Calculated properties

## Ca2 Hf1 Mn1 O6 in P2_1/c
r²SCAN+U results
density of states effective mass for electrons: 1.8 m₀
effective density of states in the conduction band at 300 K: 6.1e+19 cm⁻³
CB1–CB2 separation within the CBM spin channel: 0.04 eV
effective hole mass: 6.7 m₀
effective hole mass for density of states calculations: 21 m₀
effective valence band density of states (300 K): 2.4e+21 cm⁻³

## EuY2F8 in Cm
r²SCAN results
density of states effective mass for electrons: 0.58 m₀
effective density of states in the conduction band at 300 K: 1.1e+19 cm⁻³
CB1–CB2 separation within the CBM spin channel: 0.64 eV
energy of the opposite-spin conduction band minimum above the CBM: 0.10 eV
energy separation to the next valence band of the same spin: 0.00 eV

## LaAgTe2 in Amm2
r²SCAN+rVV10 results
density of states effective mass for electrons: 0.41 m₀
effective density of states in the conduction band at 300 K: 6.6e+18 cm⁻³
ΔE to next CB: 1.61 eV
effective hole mass: 0.53 m₀
effective hole mass for density of states calculations: 1.4 m₀
effective valence band density of states (300 K): 4e+19 cm⁻³

## Br10 La6 Ru1 in P-1
r²SCAN+rVV10 results
density of states effective mass for electrons: 6.7 m₀
effective density of states in the conduction band at 300 K: 4.4e+20 cm⁻³
ΔE to next CB: 0.27 eV
effective hole mass: 2.0 m₀
effective hole mass for density of states calculations: 2.7 m₀
effective valence band density of states (300 K): 1.1e+20 cm⁻³